First-principles data

Ga2SiSe [I-42d] by PBEsol → unit cell volume (Z = 4) 373.1 Å³
hexagonal Hf4VN3 [P63/mmc] by PET-OMat-S (machine-learned potential) → unit cell volume 217.7 Å³, number of atoms in the cell 16